{"compound": "BaPtPb3", "space_group": "I4mm", "method": "r2SCAN", "Ba 5p electron count per atom (filled states)": 5.9, "centroid of the occupied Ba 5p PDOS (EF = 0) [eV]": -14.32, "Pt 5d electron count per atom (filled states)": 9.1, "centroid of the occupied Pt 5d PDOS (EF = 0) [eV]": -3.19, "Pb 6s electron count per atom (filled states)": 1.7, "centroid of the occupied Pb 6s PDOS (EF = 0) [eV]": -8.65}
{"compound": "CoPd9Zn2", "space_group": "P4/mmm", "method": "r2SCAN", "Co 3d electron count per atom (filled states)": 7.5, "centroid of the occupied Co 3d PDOS (EF = 0) [eV]": -2.79, "Pd 4d electron count per atom (filled states)": 9.4, "centroid of the occupied Pd 4d PDOS (EF = 0) [eV]": -2.69, "Zn 3d electron count per atom (filled states)": 10, "centroid of the occupied Zn 3d PDOS (EF = 0) [eV]": -6.98}